Simulation summary

Mn2FeAl3 in P4/mmm, (103) surface, ending in Mn2FeAl3 over Mn2FeAl3
functional: r2SCAN meta-GGA
sphere-integrated magnetisation of the outermost manganese atoms: 3.72 μB
sphere-integrated magnetisation of the outermost iron atoms: 2.58 μB

CrSbO4 in I-4m2
functional: r²SCAN+U
CBM effective mass: 0.70 mₑ

Cu3AuI4 in P-43m
functional: rSCAN
E_form: -0.24 eV/atom

NiSeO3 in Pnma, biaxial ε∥ = -3%, (001) plane
functional: r²SCAN+rVV10
remark: not the ground state
magnetization M: 0.40 μB/atom

FeCoSn2 in P2/m
functional: r2SCAN meta-GGA
N(EF) including spin-orbit coupling: 0.38 per eV per atom

Hf-Ti-Cu-Al compound HfTiCu4Al2 in P4/mmm
functional: r2SCAN meta-GGA
bulk modulus: 148 GPa

a-Si0.81Al0.12B0.07O1.905
functional: r2SCAN meta-GGA
remark: a learned potential made the glass
static dielectric constant ε0: 3.786

Ca2PF in Pmmn
functional: r2SCAN meta-GGA
elastic constant C44: 34.9 GPa
elastic constant C55: 34.1 GPa
elastic constant C66: 34.4 GPa

CuSbAsTe in R-3m
functional: r²SCAN+rVV10
E_form: -0.03 eV/atom

strontium copper zinc arsenide (Sr2Cu3ZnAs4) in P-4m2
functional: r2SCAN meta-GGA
average partial charge on strontium by Bader partitioning: 1.43 e
average partial charge on copper by Bader partitioning: 0.06 e
average partial charge on zinc by Bader partitioning: 0.46 e
average partial charge on arsenic by Bader partitioning: -0.87 e

Ce2Mn3Cu9As7 in P-6, (20-21) surface
functional: RPBE
energy of hydrogen adsorption with the revised Perdew–Burke–Ernzerhof (RPBE) functional: -0.57 eV
energy of sulfur adsorption with the revised Perdew–Burke–Ernzerhof (RPBE) functional: -2.05 eV
ΔE_H* − ΔE_S* (RPBE): 1.48 eV

Mg-Li-Y compound Mg2LiY in P4/mmm, m/n superlattice, m = 1, n = 1
functional: r2SCAN meta-GGA
calculated band gap Eg: 0.00 eV

anti-PbCl2-type Cs2S(100)/orthorhombic CaTiO3(010)
functional: r²SCAN+rVV10 with HSE06 band edges
valence band offset ΔEv (positive if lower in the substrate): 1.82 eV
conduction band offset ΔEc (positive if lower in the substrate): 1.12 eV

gadolinium chromium oxide (Gd4Cr4O11) in P1
functional: r²SCAN+U
magnetization M: 0.00 μB/atom

La-Cu-Al compound La2Cu2Al3 in C2/m
functional: r2SCAN meta-GGA
elastic constant C44: 54.9 GPa
elastic constant C55: 32.1 GPa
elastic constant C66: 47.4 GPa
elastic constant C15: -8.6 GPa
elastic constant C25: -4.4 GPa
elastic constant C35: 11.9 GPa

ordered Mg0.5Hg0.5S in Cm
functional: r2SCAN meta-GGA
distance to the convex hull: 36 meV/atom
cohesive energy (E_coh): 2.94 eV/atom
volumetric mass density: 4.94 g/cm^3
energy of formation including the spin-orbit interaction: -0.930 eV/atom

tetragonal NaBH4 in P4_2/nmc
functional: B3LYP
calculated minimum direct band gap: 8.21 eV

YMg5Ag2 in Immm
functional: r2SCAN meta-GGA
density of states at the Fermi energy: 0.46 per eV per atom

lanthanum aluminum oxide (La3AlO6) in Cmc2_1, N-on-O substitution (N(O)), 4a position with (x, y, z) = (0, 0.45, 0.69)
functional: HSE06 hybrid DFT
remark: further charges may be stable
acceptor level (0/-) above Ev: 2.46 eV
acceptor level (0/-) below Ec: 3.34 eV

CaLaO2(O2) in Cm
functional: r2SCAN meta-GGA
magnetization M: 0.17 μB/atom

iron oxide (Fe11O12) in P-1
functional: r²SCAN+U
electron DOS effective mass: 24 mₑ
effective DOS Nc (T = 300 K): 2.9e+21 cm⁻³
energy of the next same-spin conduction band above the lowest conduction band: 0.00 eV
hole DOS mass mdh: 23 mₑ
effective valence band density of states (300 K): 2.7e+21 cm⁻³
separation of the two highest valence bands in the VBM spin channel: 0.00 eV

rubidium sodium plutonium selenide (Rb2Na2PuSe4) in C2/m
functional: r²SCAN+rVV10
magnetization M: 0.00 μB/atom

Hf4CO in R-3m
functional: r²SCAN+rVV10
E_form: -1.20 eV/atom

Hf4AlSnC2 in P-6m2
functional: PBEsol+SOC
Tc (μ* = 0.10): 0.00 K
Tc (μ* = 0.16): 0.00 K